formula  symmetry  system  method  remark  net magnetic moment μ [Bohr magnetons per atom]
RbSbF4  Ama2, #40  -  r2SCAN meta-GGA  -  0.00
K2FeP2O7  P-42_1m, #113  -  r2SCAN+U  -  0.00
AlSiP  P3m1, #156  -  r2SCAN meta-GGA  -  0.00
D8m pentamolybdenum trisilicide  -  -  r2SCAN meta-GGA  -  0.00
FeCd2Ag intermetallic  P4/mmm, #123  -  HSE06 hybrid DFT  doubtful: the cells may differ in a second way, such as a distortion that only some of them made, so their differences needn't come from the stated change  0.77
MgZn2V3O8  C2/m  -  r2SCAN+U  -  0.00
Zn2V3MnO8  R-3m  +1.5% biaxial strain in the (0001) plane  r2SCAN meta-GGA  -  0.71
titanium gold arsenide Ti2Au5As2  Pc, #7  -  r2SCAN+rVV10  -  0.00
barium vanadium selenide Ba2VSe4  P2_1/m, #11  -  r2SCAN meta-GGA  the magnetic order is undecided  0.14
RbCo2SbCl8  R-3, #148  -  r2SCAN+U+rVV10  -  0.00
Ni2TiO4  Fd-3m  -  r2SCAN meta-GGA  the magnetic order is undecided  0.57
Li6Ni3Fe5CrO15  P-1, #2  -  HSE06 hybrid DFT  the magnetic order is undecided  1.07
Li3Mn(HPO4)(PO4)  P2_1, #4  -  r2SCAN+U  -  0.00
iron zirconium iodide Fe2ZrI8  C2/m, #12  -  r2SCAN+U+rVV10  -  0.00
potassium tungsten fluoride KWF6  Immm, #71  -  r2SCAN+U  -  0.12
titanium palladium carbide Ti2PdC  R3m, #160  -  r2SCAN meta-GGA  -  0.10
Hf4FeRu3 intermetallic  Pmmm, #47  -  r2SCAN meta-GGA  -  0.00
Co6PdPt3Ni6 intermetallic  Fmm2, #42  -  r2SCAN meta-GGA  -  1.13
6R-tantalum diselenide  -  -  r2SCAN+rVV10  -  0.12
LaTi5Al4  P4/mmm  on the lattice of LaSc5Al4  mBEEF  doubtful  0.57
manganese nickel chloride MnNiCl6  P-31m, #162  -  rev-vdW-DF2  -  0.62
LaNi6In6  Immm  -  r2SCAN meta-GGA  -  0.00
LiMnVO4  Cmcm  -  HSE06 hybrid DFT  -  0.00
AlHI2  P21  -  r2SCAN+rVV10  -  0.00